Ca$_2$CuZn$_2$Sb$_3$ (space group P6$_3$/mmc, hexagonal) by r2SCAN+rVV10 => volume-normalized absorption cross section of a small nanosphere in water (400–700 nm) 6.4 μm²/μm³, volume-normalized absorption cross section of a small nanosphere in water (700–1350 nm) 0.33 μm²/μm³
K8ZnTl10 (space group P4/nnc) by r2SCAN => electron effective mass m* 0.61 m_e
LiZrTiTaC2S2 (space group R3m), no spin by r2SCAN => E$_f$ -1.29 eV/atom
β-GeS$_2$ (space group P2$_1$/c, monoclinic) by PBE0 (remark: it relaxed far from the starting structure) => calculated smallest direct gap 4.26 eV
C$_{14}$H$_6$Ag$_2$N$_2$NiO$_{10}$ (space group P-1, triclinic) by r2SCAN+rVV10 => area-normalized exfoliation energy 24.7 meV/Å², layer exfoliation energy (ΔE$_{exf}$) 31 meV per atom, monolayer ionization energy 3.83 eV, monolayer EA 1.81 eV
Na$_2$Li$_3$FeO$_4$ (space group Pnnm, orthorhombic) by r2SCAN+U => vibrational contribution to the free energy at 50 K 66 meV per atom, vibrational contribution to the free energy at 100 K 65 meV per atom, vibrational contribution to the free energy at 200 K 56 meV per atom, vibrational contribution to the free energy at 298 K 41 meV per atom, vibrational contribution to the free energy at 600 K -43 meV per atom, vibrational contribution to the free energy at 1000 K -210 meV per atom
CrB-type NbB(111) covered by Nb(110) by r2SCAN+rVV10 => equilibrium interface separation d$_{eq}$ 1.87 Å
MnCo$_3$Si$_4$ (space group R3, rhombohedral) by r2SCAN => width of the spectral range with hyperbolic behavior 0.00 eV, chroma in the L*a*b* color space 2, CIELAB L* 73, colour coordinate a* -2, CIE b* 0.0, solar-weighted absorptance of a planar surface 54 %
Zn$_4$TeSe$_3$ (space group P-43m, cubic), $\mathrm{Se_{Zn}}$ defect by r2SCAN+rVV10 with HSE06 band edges (remark: further charges may be stable) => zero-phonon line energy E$_{ZPL}$ for capture of a hole by the defect with charge -2 1.41 eV, lattice reorganization energy λ (h⁺ capture, initial q = -2) 0.26 eV, mean energy of the phonons coupled to hole capture by a centre of charge -2 19 meV, lower bound on the HR factor for hole capture at charge -2 13.5, classical hole capture barrier (q = -2) 1.25 eV, PL peak position for radiative hole capture by the -2 charge state 1.15 eV
(10-10)-oriented Mg$_3$ZnAl$_3$Ge$_2$ surface (space group P-62m, hexagonal), 5.8-Å-thick slab by vdW-DF-cx (remark: doubtful: it includes the strain energy of another functional's geometry) => surface energy per unit area 1.02 J m-2
Ti6PdPb (space group Pm-3) by mBEEF => calculated band gap 0.00 eV
olivine NiO$_4$P, at 600 K by r2SCAN+U => frequency at which the normalised accumulated lattice thermal conductivity reaches 50% 71 1/cm, frequency at which the normalised accumulated lattice thermal conductivity reaches 90% 188 1/cm
hexagonal ZrO (space group P-62m, hexagonal) by r2SCAN => rms displacement of Zr along c at 298 K 0.049 Å, rms displacement of Zr perpendicular to c at 298 K 0.051 Å, rms displacement of O along c at 298 K 0.066 Å, rms displacement of O perpendicular to c at 298 K 0.063 Å
Ba$_2$MgH$_6$ (space group P-3m1, trigonal) by r2SCAN+rVV10 => bulk elastic modulus 42 GPa
KCuZrS$_3$ (space group Cmcm, orthorhombic), p-type conduction by r2SCAN+SOC (remark: The undoped crystal's own electrons and holes change the coefficient by 10 μV/K or more up to 10¹⁹ per cm³ at 900 K, and the second set's often at heavier doping and lower temperature too. Those values hang on the gap, and on giving electrons and holes the same relaxation time. r2SCAN usually makes a gap too narrow. HSE06 gives these bands a gap of 1.49 eV) => Seebeck coefficient at 300 K and a carrier concentration of 1e+18 cm⁻³ 529 μV K⁻¹, Seebeck coefficient at 300 K and a carrier concentration of 1e+19 cm⁻³ 332 μV K⁻¹, Seebeck coefficient at 300 K and a carrier concentration of 1e+20 cm⁻³ 144 μV K⁻¹, Seebeck coefficient at 300 K and a carrier concentration of 1e+21 cm⁻³ 24 μV K⁻¹
Zr$_2$NiAs$_2$ (space group P6$_3$/mmc, hexagonal) by r2SCAN+SOC (remark: The undoped crystal's own electrons and holes change the coefficient by 10 μV/K or more up to 10²¹ per cm³ at 300 K, up to 10²¹ at 600 K and up to 10²¹ at 900 K, and the second set's often at heavier doping and lower temperature too. Those values, of which some even have their sign reversed, hang on the overlap, and on giving electrons and holes the same relaxation time. r2SCAN can close a real gap. HSE06 gives these bands no gap) => intrinsic S at T = 300 K (DOS scattering model) 2 μV K⁻¹
C$_3$H$_7$MgNO$_7$ (space group P2$_1$2$_1$2$_1$, orthorhombic) by r2SCAN+rVV10 => electron effective mass m* 5.80 m_e
Zn3V2O8 (space group Cmce), holes by HSE06+SOC => maximum power factor divided by relaxation time at 300 K with a Seebeck coefficient magnitude of at least 100 μV/K 8.1 ×10¹⁰ W/(m K² s)
NaN3 (space group R-3m), O substituting for N (4-fold site), 1 in 39 by SevenNet-0 (machine-learned potential) (remark: doubtful: the cell's symmetry or starting geometry may have kept it from a lower structure) => ΔE$_{sub}$ -1.07 eV
BaMg$_3$Ga$_2$ (space group Immm, orthorhombic) by r2SCAN (remark: metallic, and in good metals electrons carry most of the heat) => bulk/shear modulus ratio 1.74, longitudinal sound velocity v$_L$ 4.20 km s⁻¹, v$_t$ 2.39 km s⁻¹, v$_m$ 2.66 km s⁻¹, θ$_D$ 272 K, lower limit of lattice thermal conductivity 0.59 W m⁻¹ K⁻¹
Ti5FeIr4 (space group P4/mmm) by r2SCAN => electric field gradient V$_{zz}$ at Fe 3.34 ×10²¹ V/m², Fe-site field-gradient asymmetry parameter 0.00
Ta4MnFe3 (space group P4/mmm) by r2SCAN+SOC => spin contribution to the magnetization 0.29 T
orthorhombic perovskite CaRuO$_3$ by r2SCAN (remark: metallic, and in good metals electrons carry most of the heat) => bulk/shear modulus ratio 2.34, longitudinal sound velocity v$_L$ 7.40 km s⁻¹, v$_t$ 3.86 km s⁻¹, v$_m$ 4.32 km s⁻¹, θ$_D$ 573 K, lower limit of lattice thermal conductivity 1.7 W m⁻¹ K⁻¹; vs lab value: Debye temperature 370 K (orthorhombic distorted perovskite, ceramic, calorimetric, from T^3 term, 3-10 K, thermal-relaxation calorimetry)
Ir2FeAl (space group P4/mmm) by r2SCAN => E$_f$ -0.63 eV/atom